| compound | space group | system | method | remark | result |
|---|---|---|---|---|---|
| 3R-WSe2 | R3m | - | r2SCAN and r2SCAN+rVV10 | signs depend on the cell's orientation | purely electronic Pockels coefficient r33 1.17 pm/V; purely electronic Pockels coefficient r22 0.38 pm/V; purely electronic Pockels coefficient r51 0.13 pm/V; purely electronic Pockels coefficient r13 0.06 pm/V |
| SrCa2Ge4 | Immm | - | r2SCAN | - | elastic constant C11 102 GPa; elastic constant C12 30.0 GPa; elastic constant C13 26.0 GPa; elastic constant C22 94.4 GPa; elastic constant C23 21.0 GPa; elastic constant C33 87.0 GPa |
| Cl (elemental chlorine) | P2₁/c | at 3 GPa | r2SCAN+D3(BJ) | - | maximum distance from Cl to its first-shell neighbors 2.018 Å; dilatation ΔV/V -16.85 % |
| TiCr₂NiO₆ | R3 | at 300 K | r2SCAN+U | - | upper cut-off frequency enclosing 50% of the integrated spectral thermal conductivity κ(ω) for 100 nm grains 128 cm^-1; upper cut-off frequency enclosing 90% of the integrated spectral thermal conductivity κ(ω) for 100 nm grains 258 cm^-1 |
| NbFe4Ga | F-43m | - | r2SCAN + SOC | - | orbital magnetic moment of niobium with spins along the a axis -0.024 μ_B; orbital magnetic moment of iron with spins along the a axis 0.042 μ_B |
| CuLuTeSe | P3m1 | - | r2SCAN | - | E_form -1.2 eV/atom |
| Mo₃Nb₂Zr | P4/mmm | - | WC | - | density of states within about 0.2 eV of the Fermi energy 1.033 states/eV per atom |
| WZrO₅ | P-1 | - | r2SCAN+rVV10 | - | computed minimum direct band gap 2.87 eV |
| bismuthinite (Bi2S3) | Pnma | -1.5% biaxial strain in the (100) plane | rev-vdW-DF2 | - | harmonic average of the effective mass of holes over crystal directions 2.382 m_e; ΔE vs. the undeformed cell 3.253 meV atom⁻¹; average in-plane stress (σ_xx + σ_yy)/2 (tensile > 0) -1.363 GPa |
| Ga₂Ni₄ScLa | P-6m2 | - | r2SCAN | metallic, and in good metals electrons carry most of the heat | ratio of bulk to shear moduli (K/G) 2.85; longitudinal wave speed c_L 4.58 km s⁻¹; transverse sound velocity 2.24 km s⁻¹; mean sound velocity v_m 2.52 km s⁻¹; θ_D 296 K; κ_min 0.79 W/mK |
| Li2TaNbO6 | P4mm | holes | r2SCAN + SOC | - | thermoelectric power at 300 K and a carrier density of 1e+18 cm⁻³ 725 uV/K; thermoelectric power at 300 K and a carrier density of 1e+19 cm⁻³ 527 uV/K; thermoelectric power at 300 K and a carrier density of 1e+20 cm⁻³ 328 uV/K; thermoelectric power at 300 K and a carrier density of 1e+21 cm⁻³ 133 uV/K |
| monolayer MoS₂ contacted by ZrC(100) | - | - | r2SCAN+rVV10 | - | energy per unit area to separate the interface into unrelaxed slabs 0.564 J/m²; out-of-plane spacing between the 2D layer and the electrode 3.02 Å; work function Φ of the contact 3.98 eV; sheet-induced vacuum level shift 0.433 eV |
| NbCuSe₃ | R-3 | - | MACE-MPA-0 (machine-learned potential) | - | E_form -0.5 eV/atom |
| Nb₂Ta₂SiC₂ | R3m | R3m order with 14% unlike pairs | PBEsol | - | E_form -0.5 eV/atom |
| hexagonal NdGa₂(10-12) grown on trigonal BaMg₂P₂(10-11) | - | - | r2SCAN+rVV10 | this method failed a lab check: work of separation | interfacial work of separation 1.09 J/m² |
| Hg2(H2S)(SH) | P1 | - | r2SCAN+rVV10 | - | Hg 5d orbital occupancy per atom 10; Hg 5d-band center vs. E_F (occupied states) -7.07 eV; H 1s orbital occupancy per atom 0.6; H 1s-band center vs. E_F (occupied states) -6.96 eV; S 3p orbital occupancy per atom 4.7; S 3p-band center vs. E_F (occupied states) -4.37 eV |
| C₄H₄N₈ | P2₁/c | - | r2SCAN+rVV10 | - | E above hull 511 meV atom⁻¹; E_coh 4.55 eV/atom; crystallographic density D_x 1.71 g cm⁻³ |
| Ga₃IrZr₂ | R-3m | - | HSEsol | - | density of states within about 0.2 eV of the Fermi energy 0.383 states/eV per atom |
| Be₂ZnSi₃N₆ | Cm | - | DD-RSH-CAM with spin-orbit coupling | - | computed VBM–CBM gap 6.7 eV |
| HgMg₃S₄ | P-43m | O on the S site | r2SCAN, against HSE06's band edges | - | donor ionisation energy (E_C − E_D) 2.67 eV; deepest defect level measured from the nearest band edge 0.31 eV; defect-related photoluminescence (PL) peak energy 1.88 eV; classical barrier for nonradiative carrier capture 1.13 eV |
| Sn₂Hf₆Ge | - | thin film exposing the (10-10) face, about 13 Å thick (on the ordered crystal's own axes), with Pb for the outermost Sn | HISS | - | electron work function 4.0 eV |
| RuLaP | P4/nmm | - | r2SCAN | - | computed VBM–CBM gap 0.0 eV |
| BaSn2O2(OH)2 | P21/m | - | r2SCAN+rVV10 | - | compression modulus 33 GPa |
| Rb2AgTaTe4 | Fddd | - | r2SCAN+rVV10 | - | Rb 4p orbital occupancy per atom 6.0; centroid of the occupied Rb 4p PDOS (E_VBM = 0) -11.16 eV; Ag 4d orbital occupancy per atom 9.8; centroid of the occupied Ag 4d PDOS (E_VBM = 0) -4.05 eV; Ta 5d orbital occupancy per atom 3.9; centroid of the occupied Ta 5d PDOS (E_VBM = 0) -2.16 eV |
| CuFeGe₄ | I4/mcm | - | r2SCAN | - | bare plasma frequency ω_pl 2.48 eV; r.m.s. Fermi speed 2.96 ×10⁵ m/s; bulk resistivity × electron mean free path 28.2 ×10⁻¹⁶ Ω m²; plasma frequency along the direction where it is lowest 2.47 eV; largest intraband plasma frequency 2.51 eV; resistivity–mean free path product along the best axis 26.5 ×10⁻¹⁶ Ω m² |
| GaCoOsTi | F-43m | - | HSE06 | - | compression modulus 238 GPa |
| ZnPt₃Fe₂ | P4/mmm | - | r2SCAN | - | E_form -0.4 eV/atom |
| Pm₂P₃N₇ | C2/c | - | r2SCAN shifted to the HSE06 gap | - | principal refractive index at 589 nm (32° from a) 2.22; refractive index (589 nm, 11° from c) 2.27; index of refraction along b at a wavelength of 589 nm 2.32 |
| LaAl(PO4)2 | P-3 | - | r2SCAN | - | ratio of bulk to shear moduli (K/G) 1.14; longitudinal wave speed c_L 6.24 km s⁻¹; transverse sound velocity 3.96 km s⁻¹; mean sound velocity v_m 4.36 km s⁻¹; θ_D 574 K; κ_min 1.5 W/mK |
| MnCaCl₄ | P2/m | - | HSE06 | - | computed monolayer bandgap E_g 5.21 eV |
| Al₄Mo₃Nb | I4mm | - | TM | - | mean atomic volume 16 Å^3/atom |
| CaCu5-type Cu₅La | P6/mmm | - | r2SCAN | - | main Raman peak position 133 cm^-1 |